Simulation summary

Q: What does r²SCAN+rVV10 give for MnAu3Te4 [P-43m]?
A: The field gradient Vzz (Mn) is 0.00 ×10²¹ V/m², the field gradient Vzz (Te) is -14.1 ×10²¹ V/m² and the field gradient's asymmetry (Te) is 0.00.

Task: estimate the r²SCAN result for tetragonal YPt2Sn2 [P4/nmm].
Answer: field gradient Vzz (Y) 2.19 ×10²¹ V/m² and field gradient's asymmetry (Y) 0.00

Task: estimate the r²SCAN result for rhombohedral Zr2Cu5Zn12 [R-3m].
Answer: field gradient Vzz (Zr) -0.90 ×10²¹ V/m², field gradient's asymmetry (Zr) 0.00, quadrupole coupling size (Zr) 3.85 MHz and highest NQR line (Zr) 1.15 MHz

Q: What does r²SCAN+U give for monoclinic Ca5CoO6 [C2/m]?
A: The field gradient Vzz (Co) is 8.52 ×10²¹ V/m², the field gradient's asymmetry (Co) is 0.06, the quadrupole coupling size (Co) is 86.5 MHz and the highest NQR line (Co) is 18.5 MHz.

Q: What does r²SCAN+rVV10 give for trigonal C2H5CuINS [P31c]?
A: The field gradient Vzz (I) is 26.6 ×10²¹ V/m², the field gradient's asymmetry (I) is 0.57, the quadrupole coupling size (I) is 442 MHz and the highest NQR line (I) is 126 MHz.

Q: What does r²SCAN+U give for Sr2CoReO6 [P21/c]?
A: The field gradient Vzz (Sr) is -3.23 ×10²¹ V/m², the field gradient's asymmetry (Sr) is 0.81, the quadrupole coupling size (Sr) is 23.8 MHz, the highest NQR line (Sr) is 3.75 MHz, the field gradient Vzz (Co) is 9.73 ×10²¹ V/m² and the field gradient's asymmetry (Co) is 0.56.

Task: estimate the r²SCAN result for tetragonal Sr2Pd4ZnGe3 [P-4m2].
Answer: field gradient Vzz (Sr) -0.93 ×10²¹ V/m², field gradient's asymmetry (Sr) 0.02, quadrupole coupling size (Sr) 6.83 MHz, highest NQR line (Sr) 1.14 MHz, field gradient Vzz (Zn) 3.35 ×10²¹ V/m² and field gradient's asymmetry (Zn) 0.00

Q: What does r²SCAN+rVV10 give for monoclinic KAgYBr6 [C2]?
A: The field gradient Vzz (K) is -0.49 ×10²¹ V/m², the field gradient's asymmetry (K) is 0.27, the quadrupole coupling size (K) is 0.708 MHz, the highest NQR line (K) is 0.358 MHz, the field gradient Vzz (Ag) is -7.09 ×10²¹ V/m² and the field gradient's asymmetry (Ag) is 0.00.